DFT results

Crystal & Space group & Functional & N(E$_{F}$) [per eV per atom] \\
\hline
monoclinic Ru$_{2}$Sb$_{3}$Te & Pm, no. 6 & r²SCAN & 0.19 \\
tetragonal Na$_{3}$CmF$_{8}$ & I4/mmm, no. 139 & r²SCAN & 0.43 \\
orthorhombic CaMgIrSn & Cmc2$_{1}$, no. 36 & r²SCAN & 0.39 \\
tetragonal La$_{2}$Au$_{3}$ZnGe$_{4}$ & P-4m2, no. 115 & r²SCAN & 0.29 \\
tetragonal Rb$_{2}$YbNb$_{2}$O$_{7}$ & I4/mmm, no. 139 & r²SCAN & 0.46 \\
orthorhombic BaZnIn$_{4}$ & Cmcm, no. 63 & r²SCAN & 0.38 \\
tetragonal Zr$_{12}$RhIn$_{3}$ & P4/mmm, no. 123 & r²SCAN & 1.03 \\
Sc4CoRh3 & P4/mmm & r²SCAN & 0.29 \\
hexagonal YAg$_{6}$Al$_{4}$ & P-6m2, no. 187 & r²SCAN & 0.34 \\
rhombohedral Li$_{2}$BaZn$_{2}$Si$_{2}$ & R-3m, no. 166 & r²SCAN & 0.27 \\
tetragonal Y$_{3}$VPd$_{12}$ & P4/mmm, no. 123 & r²SCAN & 0.38 \\
tetragonal LaRhH$_{2}$ & P4/mmm, no. 123 & r²SCAN & 0.35 \\
TiFeGe & P-62m & r²SCAN & 0.51 \\
Pd3As & I-4 & r²SCAN & 0.38 \\
antiperovskite Fe3AgN & - & r²SCAN & 0.51 \\
orthorhombic Ca$_{12}$MgZn$_{5}$ & Immm, no. 71 & r²SCAN & 0.98 \\
tetragonal FeNi$_{6}$Sb & P4/mmm, no. 123 & r²SCAN & 0.75 \\
tetragonal Sr$_{2}$Ir$_{3}$PtGa$_{4}$ & P-4m2, no. 115 & r²SCAN & 0.37 \\
Ba2Mg3In5 & Ibam & r²SCAN & 0.37 \\
tetragonal SmMn$_{2}$Si$_{2}$ & I4/mmm, no. 139 & r²SCAN & 0.67 \\
monoclinic La$_{4}$RuIn$_{2}$ & P2$_{1}$/m, no. 11 & r²SCAN & 0.71 \\
monoclinic Ta$_{2}$MnPd$_{8}$ & C2/m, no. 12 & r²SCAN & 0.53 \\
Ag2(BF4)F2 & Pmc21 & r²SCAN & 0.22 \\
SrCd & Pm-3m & r²SCAN & 0.69 \\
tetragonal LaZn$_{2}$Ga$_{2}$ & I4/mmm, no. 139 & r²SCAN & 0.27 \\
monoclinic La$_{6}$C$_{3}$F$_{2}$ & C2/m, no. 12 & r²SCAN & 0.44 \\
tetragonal ScHfRh$_{2}$ & P4/mmm, no. 123 & r²SCAN & 0.75 \\
monoclinic Ba$_{4}$Mg$_{3}$Ga$_{2}$ & C2/m, no. 12 & r²SCAN & 0.65 \\
LaZn5 & Cmmm & r²SCAN & 0.38 \\
monoclinic Pd$_{8}$TeSe$_{2}$ & C2/m, no. 12 & r²SCAN & 0.48 \\
orthorhombic La$_{2}$MgGa$_{3}$ & Fmmm, no. 69 & r²SCAN & 0.63 \\
tetragonal Y$_{2}$Co$_{4}$Ge$_{3}$P & P4mm, no. 99 & r²SCAN & 0.45 \\